Simulation summary

We ran HSE on Pb8Se5STe2 (space group F222) and found that its unit cell volume is 1941 Å³, its number of formula units Z is 4 and its volume per atom is 30.32 Å³.

When Y2Pd6Si (space group R-3m) is calculated with GGA-PBEsol, the unit cell volume (hexagonal axes, Z = 3) is 461.2 Å³.

We ran GGA-PBEsol on MgAg$_{2}$SiO$_{4}$ (space group C2/m) and found that its unit cell volume is 178.1 Å³ and its number of formula units Z is 2.

When AlPdLi$_{3}$ (space group R3m) is calculated with r²SCAN, the unit cell volume (hexagonal axes, Z = 6) is 441.3 Å³.

When BiAuNaCs (space group Ama2) is calculated with GGA-PBEsol, the unit cell volume is 592.9 Å³, the number of formula units Z is 4 and the volume per atom is 37.05 Å³.

When Al$_{2}$RbF$_{7}$ (space group P4/mmm) is calculated with r²SCAN, the unit cell volume (20 atoms) is 264.8 Å³.

When RuNi$_{5}$La$_{4}$ (space group C2/m) is calculated with r²SCAN, the unit cell volume (20 atoms) is 385.4 Å³.

We ran r²SCAN on GaNbTi (space group P6$_{3}$/mmc) and found that its unit cell volume is 97.50 Å³ and its number of atoms in the cell is 6.

We ran MACE-MPA-0 (machine-learned potential) on NiCo$_{7}$Fe$_{8}$ (space group P4/mmm) and found that its unit cell volume (Z = 1) is 186.8 Å³.

When WRb$_{3}$O$_{3}$F$_{3}$ (space group R3) is calculated with GGA-PBEsol, the unit cell volume (hexagonal axes) is 566.9 Å³ and the number of formula units Z is 3.

We ran PET-OMAD-S (machine-learned potential) on Cd$_{3}$Au (space group Pm$\bar{3}$m) and found that its unit cell volume (Z = 1) is 76.23 Å³.

We ran r²SCAN on Ru$_{2}$LaGeSi (space group I4mm) and found that its unit cell volume is 183.2 Å³, its number of formula units Z is 2 and its volume per atom is 18.32 Å³.

When CuGaSe2 (space group P3m1) is calculated with GGA-PBE, the unit cell volume is 92.19 Å³ and the number of atoms in the cell is 4.

When Al$_{2}$CuRhTi$_{2}$ (space group P$\bar{6}$m2) is calculated with HSE, the unit cell volume is 87.48 Å³, the number of formula units Z is 1 and the volume per atom is 14.58 Å³.

We ran r²SCAN on NASICON-type NaSn$_{2}$P$_{3}$O$_{12}$ (space group R$\bar{3}$) and found that its unit cell volume (hexagonal axes) is 1430 Å³, its number of formula units Z is 6 and its volume per atom is 13.24 Å³.

We ran rVV10 on CrCl3 (space group C2/m) and found that its unit cell volume (16 atoms) is 356.0 Å³.

We ran GGA-PBEsol on Y3Ru2Sn (space group P4/mmm) and found that its unit cell volume is 126.8 Å³ and its number of atoms in the cell is 6.

When IrIn2 (space group C2/m) is calculated with HISS, the unit cell volume (Z = 4) is 235.7 Å³ and the volume per atom is 19.64 Å³.

We ran HSE on AuPtMo (space group Cmmm) and found that its unit cell volume (12 atoms) is 189.1 Å³.

We ran r²SCAN on MnCoZnO$_{3}$ (space group Cc) and found that its unit cell volume (24 atoms) is 291.1 Å³ and its volume per atom is 12.13 Å³.

When TiNbSiGe (space group Pmm2) is calculated with GGA-PBEsol, the unit cell volume is 123.8 Å³ and the number of formula units Z is 2.

When In$_{3}$AgIr$_{2}$Y$_{3}$ (space group P$\bar{6}$2m) is calculated with PET-OMat-S (machine-learned potential), the unit cell volume (9 atoms) is 199.0 Å³.

We ran r²SCAN on PbRhMnTi (space group F$\bar{4}$3m) and found that its unit cell volume (16 atoms) is 246.3 Å³ and its volume per atom is 15.39 Å³.

When Sr2AuO2Cl (space group R-3m) is calculated with GGA-PBEsol, the unit cell volume (hexagonal axes, Z = 3) is 389.4 Å³.